Ga3SbTe2 in P-3m1 / optB86b-vdW / volume: 24.8 Å3/atom
GaOsZr in P-62m / DFT-HSE06 / volume: 16.3 Å3/atom
CdMg2O3 in P-3m1, Cd vacancy, growth conditions giving the lowest defect formation energy / r²SCAN with HSE06 band edges / formation energy at the VBM for charge state +2: 2.50 eV / formation energy at the VBM for charge state +1: 3.43 eV / formation energy at the VBM for charge state 0: 3.81 eV / formation energy at the VBM for charge state -1: 3.94 eV / formation energy at the VBM for charge state -2: 5.22 eV
Sn4Ba3 in P42/mnm / DFT-r2SCAN / average QTAIM charge of Ba: 1.21 e / average QTAIM charge of Sn: -0.91 e
SrAs in P-6m2 / r²SCAN+rVV10 / 4s orbital population per As atom (occupied states): 1.8 / centre of gravity of the occupied As 4s states with respect to the top of the valence band: -9.90 eV / 4p orbital population per As atom (occupied states): 4.4 / centre of gravity of the occupied As 4p states with respect to the top of the valence band: -1.79 eV
Er3Ni6Al2 in Im-3m / DFT-r2SCAN / dimensionless electron–phonon coupling (EPC) strength λ: 0.32 / proportion of the total e-ph coupling strength λ carried by the three lowest-lying branches: 6 % / superconducting critical temperature Tc in the absence of 4f moments: 0.00 K / Tc (anisotropic gap, no 4f moments): 0.00 K / phonon-enhanced Sommerfeld coefficient: 18 mJ/(K² mol of formula units) / DOS at EF summed over both spin channels: 0.52 per eV per atom
AuNi in Pm-3m, at the lattice parameters of PdAu / DFT-r2SCAN (remark: doubtful) / total magnetic moment per atom: 0.36 Bohr magnetons per atom
Co3FeSc2 in R-3m / DFT-r2SCAN / G-modulus: 42.3 GPa / Young's modulus E: 115 GPa / Poisson's ratio ν: 0.36 / density: 6.42 g/cc / bulk modulus (K): 138 GPa / universal anisotropy index A^U: 2.6